{"compound": "BaTe₃(001) (P4̄2₁m) contacted by NbGa₃(001) (I4/mmm)", "method": "r2SCAN+rVV10 with HSE06 band edges", "remark": "this method failed a lab check: a barrier's change between two metals on one substrate", "n-type Schottky barrier [eV]": 0.307, "p-type Schottky barrier [eV]": 1.08}
{"compound": "Bi_Si at the NiSi(001)/Si(001) interface", "system": "1.12×10¹⁴/cm²", "method": "DFT-r2SCAN", "remark": "a lone dopant may differ; an idealized interface; this method failed its lab check", "ΦBn [eV]": 0.57, "Schottky barrier height to p-type material, φBp [eV]": 0.21}
{"compound": "interface between Pd(001) and ZnAl₂O₄(001) (spinel structure)", "method": "r2SCAN+rVV10 with HSE06 band edges", "n-type Schottky barrier [eV]": 3.13}
{"compound": "In₄Se₃(010) (Pnnm) contacted by Pt(111) (Fm3̄m)", "method": "r2SCAN+rVV10 with HSE06 band edges", "remark": "this method failed a lab check: a barrier's change between two metals on one substrate", "n-type Schottky barrier [eV]": 0.18, "p-type Schottky barrier [eV]": 0.44}
{"compound": "Ni3Sn4 on AlGaAs2(110)", "method": "r2SCAN with HSE06 band edges", "remark": "this method failed its lab check", "n-type Schottky barrier [eV]": 1.01, "p-type Schottky barrier [eV]": 0.73}
{"compound": "interface between Pt(111) and AlF₃(011̄2) (rhombohedral trifluoride structure)", "method": "r2SCAN+rVV10 with HSE06 band edges", "n-type Schottky barrier [eV]": 2.60}
{"compound": "VNi₂/β-Ga₂O₃(001) Schottky junction", "method": "r2SCAN with HSE06 band edges", "remark": "this method failed its lab check", "n-type Schottky barrier [eV]": 0.17, "p-type Schottky barrier [eV]": 4.01}
{"compound": "Ir on InGaP2(110)", "method": "r2SCAN with HSE06 band edges", "remark": "this method failed a lab check: a barrier's change between two contacts on one III–V crystal; this method failed a lab check: a barrier's change between two nitrides or other such compounds on Si or Ge", "n-type Schottky barrier [eV]": 0.82, "p-type Schottky barrier [eV]": 0.91}
{"compound": "P63/mmc Sr(0001) on P42/nmc HfO2(101)", "method": "r2SCAN+rVV10 with HSE06 band edges", "remark": "this method failed a lab check: a barrier's change between two metals on one substrate", "n-type Schottky barrier [eV]": 0.94, "p-type Schottky barrier [eV]": 5.37}
{"compound": "CdSe(101̄0) (P6₃mc) contacted by Cr₃C(010) (Pnma)", "method": "r2SCAN+rVV10 with HSE06 band edges", "remark": "this method failed a lab check: a barrier's change between two metals on one substrate", "n-type Schottky barrier [eV]": -0.241, "p-type Schottky barrier [eV]": 1.70}
{"compound": "Ru(0001) on LaAlO3(10−14) (rhombohedral perovskite structure)", "method": "r2SCAN+rVV10 with HSE06 band edges", "n-type Schottky barrier [eV]": 1.78}
{"compound": "BaZrO₃(110) (Pm3̄m) contacted by NbIr(110) (P4/mmm)", "method": "r2SCAN+rVV10 with HSE06 band edges", "remark": "this method failed a lab check: a barrier's change between two metals on one substrate", "n-type Schottky barrier [eV]": 0.536, "p-type Schottky barrier [eV]": 4.14}
{"compound": "Y₅Si₃/Si(100) Schottky junction, with segregated Sb", "method": "r2SCAN with HSE06 band edges", "remark": "this method failed its lab check", "n-type Schottky barrier [eV]": 0.18, "p-type Schottky barrier [eV]": 0.94}
{"compound": "I4/mcm Pt3Ge(101) on Pnma Sr2Sn(100)", "method": "r2SCAN+rVV10 with HSE06 band edges", "remark": "this method failed a lab check: a barrier's change between two metals on one substrate", "n-type Schottky barrier [eV]": 0.52, "p-type Schottky barrier [eV]": 0.01}
{"compound": "Y₂Si₂O₇(110) (C2/m) contacted by Ni₃Si(100) (Pm3̄m)", "method": "r2SCAN+rVV10 with HSE06 band edges", "remark": "this method failed a lab check: a barrier's change between two metals on one substrate", "n-type Schottky barrier [eV]": 2.30, "p-type Schottky barrier [eV]": 4.32}
{"compound": "InAs(110) (F4̄3m) contacted by Ag(111) (Fm3̄m), lattice match 3", "method": "r2SCAN+rVV10 with HSE06 band edges", "remark": "this method failed a lab check: a barrier's change between two metals on one substrate", "n-type Schottky barrier [eV]": -0.255, "p-type Schottky barrier [eV]": 0.545}
{"compound": "AlN(101̄0) (P6₃mc) contacted by Zr₅Te₄(110) (I4/m)", "method": "r2SCAN+rVV10 with HSE06 band edges", "remark": "this method failed a lab check: a barrier's change between two metals on one substrate", "n-type Schottky barrier [eV]": 2.58, "p-type Schottky barrier [eV]": 3.06}
{"compound": "P6/mmm YSi2(10-10) on P-4m2 Si3Ge(210) [diamond structure (310)], fit 4", "method": "r2SCAN+rVV10 with HSE06 band edges", "remark": "this method failed a lab check: a barrier's change between two metals on one substrate", "n-type Schottky barrier [eV]": 0.342, "p-type Schottky barrier [eV]": 0.483}
{"compound": "RuZn3 on α-Ga2O3(0001)", "method": "r2SCAN with HSE06 band edges", "remark": "this method failed its lab check", "n-type Schottky barrier [eV]": 1.04, "p-type Schottky barrier [eV]": 3.58}
{"compound": "MoB on β-Ga2O3(001)", "method": "r2SCAN with HSE06 band edges", "remark": "this method failed its lab check", "n-type Schottky barrier [eV]": 0.35, "p-type Schottky barrier [eV]": 3.84}
{"compound": "Tl(0001) on SrHfO3(001) (orthorhombic perovskite structure)", "method": "r2SCAN+rVV10 with HSE06 band edges", "n-type Schottky barrier [eV]": 2.16}
{"compound": "Pt3Pb on Si(110)", "method": "r2SCAN with HSE06 band edges", "remark": "this method failed its lab check", "n-type Schottky barrier [eV]": 0.63}
{"compound": "P63/mmc Hf(0001) on P-3m1 CaO2H2(0001)", "method": "r2SCAN+rVV10 with HSE06 band edges", "remark": "this method failed a lab check: a barrier's change between two metals on one substrate", "n-type Schottky barrier [eV]": 1.63, "p-type Schottky barrier [eV]": 4.51}
{"compound": "amorphous Al0.8Y0.2O1.5 on GaN", "method": "r2SCAN with hybrid band edges", "remark": "a learned potential made the glass; this method failed a lab check: barrier for electrons", "band offset CBM(Al₀.₈Y₀.₂O₁.₅) − CBM(GaN) [eV]": 2.196}
{"compound": "ZrO₂/Ga₂AsP insulator-semiconductor interface", "method": "r2SCAN with hybrid band edges", "remark": "a learned potential made the glass; this method failed its lab check", "band offset CBM(ZrO₂) − CBM(Ga₂AsP) [eV]": 1.178, "band offset VBM(Ga₂AsP) − VBM(ZrO₂) [eV]": 2.454}
{"compound": "Pnma Ni3B(001) on P21/c Ba3P14(010)", "method": "r2SCAN+rVV10 with HSE06 band edges", "remark": "this method failed a lab check: a barrier's change between two metals on one substrate", "n-type Schottky barrier [eV]": 1.20, "p-type Schottky barrier [eV]": 1.23}
{"compound": "Cu₃NbS₄(100) (P4̄3m) contacted by Al(100) (Fm3̄m)", "method": "r2SCAN+rVV10 with HSE06 band edges", "remark": "this method failed a lab check: a barrier's change between two metals on one substrate", "n-type Schottky barrier [eV]": 0.635, "p-type Schottky barrier [eV]": 1.94}
{"compound": "interface between RuAl(110) and SrHfO₃(001) (orthorhombic perovskite structure)", "method": "r2SCAN+rVV10 with HSE06 band edges", "n-type Schottky barrier [eV]": 2.31}
{"compound": "LaRh₃/ZnO(0001) Schottky junction", "method": "r2SCAN with HSE06 band edges", "remark": "this method failed its lab check", "n-type Schottky barrier [eV]": -0.40, "p-type Schottky barrier [eV]": 2.90}
{"compound": "MoP/3C-SiC(100) Schottky junction", "method": "r2SCAN with HSE06 band edges", "remark": "this method failed its lab check", "n-type Schottky barrier [eV]": 0.69, "p-type Schottky barrier [eV]": 1.53}
{"compound": "InGaAs₂(112) (P4̄m2) [zincblende (110)] contacted by NbB(010) (Cmcm)", "method": "r2SCAN+rVV10 with HSE06 band edges", "remark": "this method failed a lab check: a barrier's change between two metals on one substrate", "n-type Schottky barrier [eV]": 0.17, "p-type Schottky barrier [eV]": 0.39}
{"compound": "GeO₂(110) (P4₂/mnm) contacted by PtSe₂(0001) (P3̄m1)", "method": "r2SCAN+rVV10 with HSE06 band edges", "remark": "this method failed a lab check: a barrier's change between two metals on one substrate", "n-type Schottky barrier [eV]": 0.119, "p-type Schottky barrier [eV]": 3.63}